Calculated properties

As2 Ba1 Hf1 O8 [P-3m1] / PBEsol / Debye temperature from elastic constants 351.1 K
Ba2Au3Ga [Pmm2] / PBEsol / Debye temperature from elastic constants 151.7 K
Ni2 Pt1 W1 [I-4m2] / PBEsol / Debye temperature from elastic constants 379.4 K
CrAl2Ga2 [Fmmm] / HISS / Debye temperature from elastic constants 522.8 K
Ti5CuNi2 [I4/mmm] / PBEsol / Debye temperature from elastic constants 293.2 K
CuBSeS [I212121], 1 + 1 superlattice / SevenNet-0+D3(BJ) (machine-learned potential) / Debye temperature from elastic constants 337.1 K
As1 La1 S1 Sr1 [R3m] / PBEsol / Debye temperature from elastic constants 293.4 K
Al1 Ga3 Mg2 O8 [R-3m] / r2SCAN / Debye temperature from elastic constants 663.7 K